Computed values

GGA-PBEsol gives HfAgSn2 (P4/mmm) a unit cell volume of 82.66 Å³ and a number of atoms in the cell of 4.